First-principles data

With at 0 K, r2SCAN, we obtain for MgO8Ti2Zn3 (space group P2221) a max. clamped EO coefficient rij of 0.53 pm/V, a maximum clamped EO figure of merit n³r/εr (εr in the field direction) of 0.31 pm/V and a maximum clamped electro-optic figure of merit n³r of 5.3 pm/V.
With at 0 K, r2SCAN, we obtain for BaNO2Ta (space group Pmc21) a max. clamped EO coefficient rij of 27.27 pm/V, a maximum n³r (clamped) of 443.3 pm/V and a maximum clamped electro-optic figure of merit n³r/ε (ε along the field) of 15.21 pm/V.